First-principles data

- Pt1 Se8 Sn2 Ta1 [P3m1, trigonal], sulfur at the selenium position (site 5 of 8), substitution level 1/32: rVV10 substitution energy -0.14 eV
- ordered Cd₀.₈Mg₀.₂Se [I4̄m2, tetragonal]: HSE06 calculated band gap 1.84 eV